Computed values

r2SCAN run on Ba3Bi2TeO9 [P-3c1, #165] finished: magnetization M = 0.00 Bohr magnetons per atom
PBEsol run on calcium selenide [Fm-3m, #225], cell parameters taken from CaS finished: calculated band gap = 1.49 eV; vs expt.: unstrained CaSe (NaCl type, Fm-3m): band gap = 3.85 eV (single crystal, 2 K, indirect, X conduction band to Gamma valence band)
r²SCAN+rVV10 run on NbSeS2 [P2_1/m, #11] finished: bandwidth of hyperbolic dispersion = 0.99 eV, CIELAB chroma = 9, CIELAB L* = 67, a* = 3, CIE 1976 colour parameter b* = 9, smallest principal value of ħω_p = 1.69 eV
r²SCAN+rVV10 run on Cs4UO5 [I4/m, #87] finished: volumetric mass density = 5.67 g/cm^3, formation energy with respect to competing phases = -13 meV per atom, E_coh = 4.80 eV/atom
r²SCAN+rVV10 run on Cs2AuO2Br [Cmcm, #63] finished: magnetization M = 0.00 Bohr magnetons per atom
PBEsol run on Mg3InC [Pm-3m, #221] finished: E_form = 0.13 eV/atom
GFN1-xTB (tight binding) run on SnGe [R-3m, #166] finished: cell volume per atom = 28.4 Å^3/atom
r2SCAN run on Li3Ru2ZnP3 [P4/nmm, #129] finished: E_form = -0.71 eV/atom